- MgHgSn$_{2}$As$_{4}$ (space group #82): r2SCAN with spin–orbit coupling (remark: The undoped crystal's own electrons and holes change the coefficient by 10 μV/K or more up to 10¹⁸ per cm³ at 300 K, up to 10¹⁹ at 600 K and up to 10²⁰ at 900 K, and the second set's often at heavier doping and lower temperature too. Those values, of which some even have their sign reversed, hang on the gap, and on giving electrons and holes the same relaxation time. r2SCAN usually makes a gap too narrow. HSE06 gives these bands a gap of 0.41 eV) undoped Seebeck coefficient with scattering by density of states (300 K) -123 μV/K, undoped Seebeck coefficient with scattering by density of states (600 K) -57 μV/K, undoped Seebeck coefficient with scattering by density of states (900 K) -41 μV/K
- HgAsP (space group R3m): HSE06 with spin–orbit coupling undoped Seebeck coefficient with scattering by density of states (600 K) -474 μV/K, undoped Seebeck coefficient with scattering by density of states (900 K) -271 μV/K
- Sr$_{2}$Sn(Se$_{4}$)(OH)$_{6}$·6H$_{2}$O (space group #2): r2SCAN with spin–orbit coupling (remark: The undoped crystal's own electrons and holes change the coefficient by 10 μV/K or more up to 10¹⁸ per cm³ at 600 K and up to 10¹⁹ at 900 K, and the second set's often at heavier doping and lower temperature too. Those values, of which some even have their sign reversed, hang on the gap, and on giving electrons and holes the same relaxation time. r2SCAN usually makes a gap too narrow. HSE06 gives these bands a gap of 1.45 eV) undoped Seebeck coefficient with scattering by density of states (600 K) -711 μV/K, undoped Seebeck coefficient with scattering by density of states (900 K) -509 μV/K
- TiBe (space group Pm-3m): r2SCAN with spin–orbit coupling (remark: The undoped crystal's own electrons and holes change the coefficient by 10 μV/K or more up to 10²¹ per cm³ at 300 K, up to 10²¹ at 600 K and up to 10²¹ at 900 K, and the second set's often at heavier doping and lower temperature too. Those values hang on the overlap, and on giving electrons and holes the same relaxation time. HSE06 gives these bands no gap) undoped Seebeck coefficient with scattering by density of states (300 K) -12 μV/K, undoped Seebeck coefficient with scattering by density of states (600 K) -13 μV/K, undoped Seebeck coefficient with scattering by density of states (900 K) -8 μV/K
- Ca$_{4}$Sb$_{2}$Te (space group #122): HSE06 with spin–orbit coupling undoped Seebeck coefficient with scattering by density of states (900 K) 881 μV/K
- LaAs$_{2}$P$_{3}$ (space group #11): r2SCAN with spin–orbit coupling (remark: The undoped crystal's own electrons and holes change the coefficient by 10 μV/K or more up to 10²⁰ per cm³ at 300 K, up to 10²⁰ at 600 K and up to 10²⁰ at 900 K, and the second set's often at heavier doping and lower temperature too. Those values, of which some even have their sign reversed, hang on the overlap, and on giving electrons and holes the same relaxation time. r2SCAN can close a real gap. HSE06 gives these bands a gap of 0.09 eV) undoped Seebeck coefficient with scattering by density of states (300 K) -33 μV/K, undoped Seebeck coefficient with scattering by density of states (600 K) -23 μV/K
- Sn$_{3}$As$_{2}$S$_{6}$ (space group #147): r2SCAN with spin–orbit coupling (remark: The undoped crystal's own electrons and holes change the coefficient by 10 μV/K or more up to 10¹⁸ per cm³ at 600 K and up to 10¹⁹ at 900 K, and the second set's often at heavier doping and lower temperature too. Those values hang on the gap, and on giving electrons and holes the same relaxation time. r2SCAN usually makes a gap too narrow. HSE06 gives these bands a gap of 0.76 eV) undoped Seebeck coefficient with scattering by density of states (300 K) 781 μV/K, undoped Seebeck coefficient with scattering by density of states (600 K) 384 μV/K, undoped Seebeck coefficient with scattering by density of states (900 K) 254 μV/K
- BaNi2P4 (space group Immm): r2SCAN with spin–orbit coupling (remark: The undoped crystal's own electrons and holes change the coefficient by 10 μV/K or more up to 10²¹ per cm³ at 300 K, up to 10²¹ at 600 K and up to 10²¹ at 900 K, and the second set's often at heavier doping and lower temperature too. Those values hang on the overlap, and on giving electrons and holes the same relaxation time. r2SCAN can close a real gap. HSE06 gives these bands no gap) undoped Seebeck coefficient with scattering by density of states (300 K) 0 μV/K, undoped Seebeck coefficient with scattering by density of states (600 K) -3 μV/K, undoped Seebeck coefficient with scattering by density of states (900 K) -5 μV/K